Simulation summary

With r2SCAN+rVV10, we obtain for Cs3EuP2S8 in P2_1, monoclinic an energy above hull of 0.0 meV/atom, a cohesive energy of 3.83 eV/atom, a states at Fermi level of 0.38 per eV per atom, an unenhanced Sommerfeld coefficient of 12.6 mJ/(mol K²) and a density of 3.61 g/cm³.

With r²SCAN, we obtain for MgFe2 in P6_3/mmc, hexagonal an energy above hull of 149 meV/atom, a cohesive energy of 3.53 eV/atom, a states at Fermi level of 0.42 per eV per atom, an unenhanced Sommerfeld coefficient of 2.97 mJ/(mol K²) and a density of 5.20 g/cm³.

With r²SCAN, we obtain for Mg2ZnSb2 in Ibam an energy above hull of 62 meV/atom, a cohesive energy of 2.30 eV/atom, a states at Fermi level of 0.10 per eV per atom, an unenhanced Sommerfeld coefficient of 1.15 mJ/(mol K²), a density of 4.96 g/cm³ and a formation energy with spin-orbit coupling of -0.301 eV/atom.

Calculations on CaAgZnAl in F-43m, cubic with r²SCAN yield an energy above hull of 111 meV/atom, a cohesive energy of 2.71 eV/atom, a states at Fermi level of 0.32 per eV per atom, an unenhanced Sommerfeld coefficient of 3.04 mJ/(mol K²) and a density of 5.21 g/cm³.

With r²SCAN, we obtain for EuRh3C in Pm-3m, cubic an energy above hull of 24 meV/atom, a cohesive energy of 5.50 eV/atom, a states at Fermi level of 1.37 per eV per atom, an unenhanced Sommerfeld coefficient of 16.20 mJ/(mol K²) and a density of 10.71 g/cm³.

Calculations on AgSe3 in I4/mmm, tetragonal with r²SCAN yield an energy above hull of 118 meV/atom, a cohesive energy of 2.56 eV/atom, a states at Fermi level of 0.23 per eV per atom, an unenhanced Sommerfeld coefficient of 2.12 mJ/(mol K²) and a density of 6.64 g/cm³.

Calculations on Mg2Ag2Al in Immm, orthorhombic with r²SCAN yield an energy above hull of 64 meV/atom, a cohesive energy of 2.66 eV/atom, a states at Fermi level of 0.28 per eV per atom, an unenhanced Sommerfeld coefficient of 3.25 mJ/(mol K²) and a density of 5.06 g/cm³.

Calculations on Sc3HfN4 in Cmmm, orthorhombic with r²SCAN yield an energy above hull of 0.0 meV/atom, a cohesive energy of 6.88 eV/atom, a states at Fermi level of 0.15 per eV per atom, an unenhanced Sommerfeld coefficient of 2.72 mJ/(mol K²), a density of 6.73 g/cm³ and a formation energy with spin-orbit coupling of -2.182 eV/atom.

Calculations on Ba4AgAu3 in Pmm2, orthorhombic with r²SCAN yield an energy above hull of 3 meV/atom, a cohesive energy of 3.32 eV/atom, a states at Fermi level of 0.74 per eV per atom, an unenhanced Sommerfeld coefficient of 13.92 mJ/(mol K²), a density of 7.56 g/cm³ and a formation energy with spin-orbit coupling of -0.650 eV/atom.

With r²SCAN, we obtain for CaNi3RhC in P6/mmm, hexagonal an energy above hull of 55 meV/atom, a cohesive energy of 5.00 eV/atom, a states at Fermi level of 0.59 per eV per atom, an unenhanced Sommerfeld coefficient of 8.34 mJ/(mol K²) and a density of 7.27 g/cm³.

With r²SCAN, we obtain for La2Cu15Zn2 in R-3m, rhombohedral an energy above hull of 32 meV/atom, a cohesive energy of 3.75 eV/atom, a states at Fermi level of 0.53 per eV per atom, an unenhanced Sommerfeld coefficient of 23.6 mJ/(mol K²) and a density of 8.35 g/cm³.

Calculations on ThCo in Cmcm with r²SCAN yield an energy above hull of 0.0 meV/atom, a cohesive energy of 5.50 eV/atom, a states at Fermi level of 0.65 per eV per atom, an unenhanced Sommerfeld coefficient of 3.06 mJ/(mol K²), a density of 11.83 g/cm³ and a formation energy with spin-orbit coupling of -0.195 eV/atom.